Simulation summary

MgGeO₃ (#155)
functional: r²SCAN+rVV10
unit-cell volume (hexagonal axes): 286.0 Å³
number of atoms in the cell: 30
volume per atom: 9.534 Å³

Sc₄AsTeSeS (#10)
functional: PET-OMAD-S (machine-learned potential)
unit-cell volume: 161.3 Å³
number of atoms in the cell: 8

SrMg₂InO (#123)
functional: GGA-PBEsol
cell volume (5 atoms): 101.6 Å³

ZnTi₂Te₄ (#12)
functional: PET-OMat-S (machine-learned potential)
unit cell volume: 352.4 Å³
number of atoms in the cell: 14

Ti₂NiAl₃ (#156)
functional: MS-PBEl
volume of the unit cell: 93.47 Å³
number of formula units Z: 1

PbMg₈Cd₃S₁₂ (#1)
functional: r²SCANh
unit cell volume (24 atoms): 577.2 Å³

K4Au4Se7S (Imm2)
functional: MACE-MPA-0 (machine-learned potential)
volume of the conventional unit cell: 950.7 Å³
number of atoms in the cell: 32

SrNiO3 (Pm-3m)
functional: r²SCAN
cell volume V (5 atoms): 54.75 Å³